| compound | space group | case | functional | result |
|---|---|---|---|---|
| ZrTiRu2Rh2Al2 | R3m | temperature: 300 | Boltzmann equation in r2SCAN | average relative linewidth ⟨Γ/ω⟩ at room temperature from the r2SCAN phonon Boltzmann equation 0.40 %; off-diagonal share of the lattice thermal conductivity at room temperature from r2SCAN Boltzmann transport 1.00 % |
| Ag2S4SiSr | I222 | - | Boltzmann equation in r2SCAN | average relative linewidth ⟨Γ/ω⟩ at room temperature from the r2SCAN phonon Boltzmann equation 11.40 % |